compound  space group  functional  result
delafossite YCuO2  R-3m  r2SCAN  cell volume V (hexagonal axes) 184.1 Å³; number of atoms in the cell 12
V2Pd3  I4/mmm  MACE-MPA-0 (machine-learned potential)  unit cell volume (10 atoms) 145.7 Å³; volume per atom 14.57 Å³
Ac6AsS5  P-3m1, No. 164  r2SCAN  unit-cell volume 350.3 Å³; number of formula units Z 1
ordered In0.5Ga0.5P  Pmn2_1, No. 31  PET-OMAD-S+D3(BJ) (machine-learned potential)  cell volume V 176.1 Å³; number of atoms in the cell 8; volume per atom 22.01 Å³
ScMgZr  I4/mmm, No. 139  r2SCAN  unit cell volume (Z = 4) 301.6 Å³; volume per atom 25.13 Å³
ordered Ba0.25Ca0.75S  Cmmm, No. 65  HSE06  unit-cell volume (16 atoms) 409.8 Å³
L10 iron platinum  -  PBE  unit cell volume 27.99 Å³; number of atoms in the cell 2
In2Te2Se  Cc, No. 9  r2SCAN+rVV10  unit-cell volume 670.4 Å³; number of formula units Z 4
cubic strontium titanate  -  r2SCAN  conventional cell volume 59.93 Å³; number of formula units Z 1
Ti2BiSb3  Fmm2, No. 42  PBEsol  unit-cell volume (24 atoms) 518.1 Å³
Ba5Se4Te  Immm, No. 71  r2SCAN  unit-cell volume 763.4 Å³; number of formula units Z 2
CuCd2GaS4  Cm, No. 8  HSE06  unit cell volume 368.2 Å³; number of atoms in the cell 16
InCrBr7  P-1, No. 2  r2SCAN+U+rVV10  unit-cell volume (18 atoms) 616.1 Å³
β-nickel oxalate  -  HSE06  conventional cell volume (Z = 2) 141.7 Å³
YPtAg  P2_1/m, No. 11  PET-MAD-S 1.6 (machine-learned potential)  unit cell volume (Z = 2) 122.0 Å³
Nb2Fe3Al  P63/mmc  r2SCAN  cell volume V 166.7 Å³; number of atoms in the cell 12